Simulation summary

- Ti5NbIr6 (#71): r²SCAN+SOC cell volume V (24 atoms) 359.5 Å³
- UAl3 (Pm-3m): r²SCANh unit cell volume (4 atoms) 78.72 Å³
- SrMgB2O5 (#14): DFT-r2SCAN volume of the conventional unit cell (36 atoms) 404.3 Å³
- Y4Be4Al3Si (#187): DFT-r2SCAN unit cell volume (Z = 1) 226.2 Å³
- Y2MgNi4Ge3 (#115): DFT-r2SCAN unit cell volume (10 atoms) 161.5 Å³, volume per atom 16.15 Å³
- Ca2MgTeO6 (#12): DFT-HSE06 cell volume 234.0 Å³, number of formula units Z 2
- NaLaOs4P4 (#123): r²SCAN+rVV10 unit cell volume (10 atoms) 166.7 Å³
- NiAs-type cobalt monosulfide: DFT-HSE06 conventional cell volume (4 atoms) 48.93 Å³, volume per atom 12.23 Å³